Task: estimate the HSE06 result for Cu2RaS2 (I4/mmm).
Answer: calculated band gap 1.66 eV

Task: estimate the HSE06@PBE result for CdSnO2 (P4mm).
Answer: calculated band gap 1.02 eV

Task: estimate the r2SCAN result for LiKSe (P4/nmm).
Answer: calculated band gap 3.23 eV

Q: What does GW (G0W0 from PBE) give for wurtzite AlN (P63mc) (-1.5% biaxial strain in the (0001) plane)?
A: The calculated band gap is 6.00 eV.
Experiment gives unstrained AlN (wurtzite, P63mc) a band gap of 6.0 eV (300 K).

Task: estimate the HSE06 result for UMgRa2O6 (P6_3mc).
Answer: calculated band gap 4.04 eV

Q: What does r2SCAN give for Sn3Lu2Cs2O10 (Cmcm)?
A: The calculated band gap is 3.11 eV.

Q: What does GW (G0W0 from PBEsol) give for 2H-ZnS (8 GPa)?
A: The calculated band gap is 3.81 eV.
Experiment gives ZnS (2H, P63mc) at ambient pressure a band gap of 3.91 eV (2 K, gap at Gamma).

Q: What does PBE give for a sheet of ReMoS3Se (Pm) (1-layer-thick film)?
A: The calculated band gap is 0.00 eV.

Task: estimate the HSE06 result for KRbSe3 (Cmc2_1).
Answer: calculated band gap 1.61 eV

Task: estimate the HSE06@PBE result for Zn3CaO4 (I-42m) (+1% strain applied along the [100] axis).
Answer: calculated band gap 3.14 eV

Task: estimate the GW (G0W0 from PBE) result for GaAl2P2As (I-4m2).
Answer: calculated band gap 2.13 eV

Task: estimate the PBE result for the (010) surface of AlBN2 (Cm) (4.0 Å film).
Answer: calculated band gap 1.13 eV

Task: estimate the WC result for GaAlN2 (R-3m) (cell parameters taken from ScGaN2).
Answer: calculated band gap 1.03 eV

Q: What does DD-r2SCANH with spin-orbit coupling give for Al4RbCs3Cl16 (P-4)?
A: The calculated band gap is 9.16 eV.

Task: estimate the HSE06 result for antifluorite Mg2Si.
Answer: calculated band gap 0.56 eV
As measured, it has a band gap of 0.77 eV (antifluorite, 0 K).

Task: estimate the PBEsol result for rutile MgF2 (+2% [001] uniaxial strain, lateral dimensions fixed).
Answer: calculated band gap 6.71 eV
Experiment gives unstrained MgF2 (P42/mnm) a band gap of 12.2 eV.